DFT (r2SCAN) gives Ir4MgSn6 (#121) an energy above hull of 23 meV/atom, a cohesive energy of 4.83 eV/atom, a states at Fermi level of 0.18 per eV per atom, an unenhanced Sommerfeld coefficient of 4.5 mJ/(mol K²), a density of 10.76 g/cm³ and a formation energy with spin-orbit coupling of -0.288 eV/atom.

DFT (r2SCAN) gives PtV8 (#139) an energy above hull of 24 meV/atom, a cohesive energy of 5.01 eV/atom, a states at Fermi level of 0.99 per eV per atom, an unenhanced Sommerfeld coefficient of 20.88 mJ/(mol K²), a density of 8.31 g/cm³ and a formation energy with spin-orbit coupling of -0.233 eV/atom.

DFT (r2SCAN) gives CaCu2Ga4Y (#38) an energy above hull of 41 meV/atom, a cohesive energy of 3.66 eV/atom, a states at Fermi level of 0.25 per eV per atom, an unenhanced Sommerfeld coefficient of 4.72 mJ/(mol K²) and a density of 6.26 g/cm³.

DFT (r2SCAN) gives Ga2PtSc2 (#127) an energy above hull of 40 meV/atom, a cohesive energy of 4.82 eV/atom, a states at Fermi level of 0.55 per eV per atom, an unenhanced Sommerfeld coefficient of 6.45 mJ/(mol K²), a density of 7.93 g/cm³ and a formation energy with spin-orbit coupling of -0.932 eV/atom.

DFT (r2SCAN) predicts that As4Pd3RhSr2 (#115) has an energy above hull of 55 meV/atom, a cohesive energy of 4.10 eV/atom, a states at Fermi level of 0.59 per eV per atom, an unenhanced Sommerfeld coefficient of 13.9 mJ/(mol K²) and a density of 7.55 g/cm³.

DFT (r2SCAN) predicts that Ca4GaZn (#123) has an energy above hull of 33 meV/atom, a cohesive energy of 2.37 eV/atom, a states at Fermi level of 0.70 per eV per atom, an unenhanced Sommerfeld coefficient of 9.90 mJ/(mol K²) and a density of 2.71 g/cm³.

DFT (r2SCAN) predicts that Ag6Pd5Pt (#71) has an energy above hull of 30 meV/atom, a cohesive energy of 3.66 eV/atom, a states at Fermi level of 0.35 per eV per atom, an unenhanced Sommerfeld coefficient of 10.0 mJ/(mol K²), a density of 11.87 g/cm³ and a formation energy with spin-orbit coupling of -0.043 eV/atom.

DFT (r2SCAN) gives CuSc5 (#12) an energy above hull of 75 meV/atom, a cohesive energy of 4.03 eV/atom, a states at Fermi level of 0.98 per eV per atom, an unenhanced Sommerfeld coefficient of 13.86 mJ/(mol K²) and a density of 3.56 g/cm³.